Simulation summary

* InMnVF6 (P312): GGA-PBEsol lattice parameter a 5.497 angstrom, cell length c 5.663 angstrom, density 3.751 g/cm³, average nearest-neighbor distance 2.059 angstrom
* La6AsTe5 (C2/m, monoclinic): r²SCAN+rVV10 La 5d PDOS at E_F (states/eV/La atom) 0.82, La 4f PDOS at E_F (states/eV/La atom) 0.16, As 4s PDOS at E_F (states/eV/As atom) 0.002, As 4p PDOS at E_F (states/eV/As atom) 0.051, Te 5s PDOS at E_F (states/eV/Te atom) 0.004, Te 5p PDOS at E_F (states/eV/Te atom) 0.064
* antifluorite Li2Te, ε_biax = -1.5% in the (001) plane: GGA-PBEsol lowest q = 0 optical phonon frequency ν_opt (minus sign if imaginary) 266.9 cm-1, one-third of the trace of the high-frequency dielectric tensor 5.100, n_avg (long-wavelength limit, mean over directions) 2.258, Δn (n_e − n_o) 0.013
* CoTi4(PO4)6 (R-3, rhombohedral): HSE magnitude of the largest Co magnetic moment within atomic spheres 2.70 μB
* CuPdSbSe3 (P212121): r²SCAN electron effective mass along b 0.37 m0, electron effective mass along the a axis 0.40 m0, m_e* along c 0.95 m0
* Cs2TaOI4Br (I4mm, tetragonal): LDA computed E_g 1.07 eV
* half-Heusler TiIrAs: r²SCAN shifted to the HSE06 gap refractive index n (λ → ∞) 3.94, high-frequency dielectric constant ε_∞ 15.5, refractive index at a wavelength of 589 nm 4.73, optical absorption edge at 1 μm⁻¹ (direct transitions only) 1.60 eV, computed E_onset − E_g 0.05 eV, optical absorption edge at 10 μm⁻¹ (direct transitions only) 2.47 eV
* AlB2-type TiB2 (P6/mmm, hexagonal): r²SCAN, from the Fermi surface average plasma frequency ω_p 3.79 eV
* Mg2Ga2Se5 (P-3m1, trigonal): PET-MAD-S 1.6+D3(BJ) (machine-learned potential) ΔE_f -1.06 eV per atom
* LiSrP (P63/mmc, hexagonal): r²SCAN average atomic basin volume of lithium from Bader analysis 3.8 Å3, average atomic basin volume of strontium from Bader analysis 20.0 Å3, average atomic basin volume of phosphorus from Bader analysis 42.8 Å3
* CaMgAgLa (F-43m, cubic): r²SCAN lowest q = 0 optical phonon frequency ν_opt (minus sign if imaginary) 65.82 cm-1
* Ca2AgZn4Ge3 (P-4m2, tetragonal): r²SCAN ε_2^inter(3 eV) 21, ε_2^inter(5 eV) 6.9
* Ca2SnS3 (P-3m1): r²SCAN ΔE_f -1.74 eV per atom
* MgRu2O6 (P-31m, trigonal): r²SCAN VB1–VB2 splitting in the spin channel of the VBM 0.00 eV
* Ag5Ni2V3O12 (C2, monoclinic): r²SCAN+U highest magnetic moment on any atom 1.66 μB, magnetisation μ_0M 0.00 T, energetic preference for ferromagnetism over the lowest-lying alternative ordering -3.7 meV per magnetic atom
* Ni2PtAu (P4/mmm, tetragonal): r²SCAN ΔE_f 0.00 eV per atom